Formula & Symmetry & Theory & Remark & Result & expt. \\
\hline
yttrium oxyorthogermanate & Pnma & HSE06 & - & ε_∞ 3.53; index of refraction 1.88; optical birefringence 0.032; below-gap reflectance 0.093; electronic polarizability α_e 11.4 Å³ per formula unit & Y2GeO5 (phase not stated): refractive index 1.848 \\
Mn2NbSi & Fm-3m & r²SCAN & - & local magnetic moment on Mn 3.16 μB; local magnetic moment on Nb -0.81 μB; local magnetic moment on Si -0.05 μB & - \\
La5O12Sn2 & C2/m & r²SCAN & metallic, and in good metals electrons carry most of the heat & B/G 2.63; longitudinal sound velocity v_L 5.68 km/s; transverse speed of sound 2.85 km/s; Debye-averaged speed of sound 3.20 km/s; θ_D 379 K; minimum lattice thermal conductivity 1.0 W/m·K & - \\
Ba6Lu2Mo3O18 & R-3m & r²SCAN & - & Bader partial charge averaged over Ba sites 1.61 e; Bader partial charge averaged over Lu sites 2.17 e; Bader partial charge averaged over Mo sites 2.85 e; Bader partial charge averaged over O sites -1.25 e & - \\
F6Rb5 & C2/m & r²SCAN & - & ω_p 0.77 eV; root mean square (RMS) electron velocity on the Fermi surface 0.61 ×10⁵ m/s; λ × ρ_0 64.4 ×10⁻¹⁶ Ω m²; ω_p,min 0.11 eV; ω_p,max 1.33 eV; resistivity × MFP along the best axis 22.6 ×10⁻¹⁶ Ω m² & - \\
monolayer SnS stacked on monolayer arsenene & - & HSE06 with r²SCAN's spin-orbit shift & - & calculated E_g(arsenene) 2.12 eV; calculated E_g(SnS) 2.13 eV & - \\
vacancy-ordered layered perovskite cesium bismuth bromide & - & HSE06, corrected for spin-orbit coupling & - & calculated energy band gap 2.36 eV & band gap 2.56 eV (undoped) \\
VCrGa & I4mm & r²SCAN & - & B/G 1.21; longitudinal sound velocity v_L 6.08 km/s; transverse speed of sound 3.82 km/s; Debye-averaged speed of sound 4.20 km/s; θ_D 522 K; minimum lattice thermal conductivity 1.3 W/m·K & - \\